DFT results

## MgZn₂Se₂Te [P3m1]
PET-OMAD-S (machine-learned potential) results
lowest optical phonon frequency at Γ (imaginary shown as negative): 37.60 cm^-1
mean linear thermal expansivity at 300 K: 7.356 ×10⁻⁶ K⁻¹
Grüneisen γ(300 K): 0.733
constant-pressure heat capacity (Cp) at 300 K: 142.32 J/(mol K)
S at 298.15 K: 224.88 J/(mol K)

## ZrNi₂Si₂ [I4/mmm]
DFT-PBEsol results
lowest optical phonon frequency at Γ (imaginary shown as negative): 171.7 cm^-1
mean linear thermal expansivity at 300 K: 8.533 ×10⁻⁶ K⁻¹
Grüneisen γ(300 K): 1.730
constant-pressure heat capacity (Cp) at 300 K: 111.60 J/(mol K)
S at 298.15 K: 124.30 J/(mol K)

## In₂GaP₃ [I4̄m2]
DFT-PBEsol results
lowest optical phonon frequency at Γ (imaginary shown as negative): 61.57 cm^-1
mean linear thermal expansivity at 300 K: 4.735 ×10⁻⁶ K⁻¹
Grüneisen γ(300 K): 0.642
constant-pressure heat capacity (Cp) at 300 K: 134.76 J/(mol K)
S at 298.15 K: 182.70 J/(mol K)

## Al₃NAs₂ [I4̄m2]
PET-OMAD-S (machine-learned potential) results
lowest optical phonon frequency at Γ (imaginary shown as negative): 83.73 cm^-1
mean linear thermal expansivity at 300 K: 7.840 ×10⁻⁶ K⁻¹
Grüneisen γ(300 K): 1.085
constant-pressure heat capacity (Cp) at 300 K: 126.48 J/(mol K)
S at 298.15 K: 138.96 J/(mol K)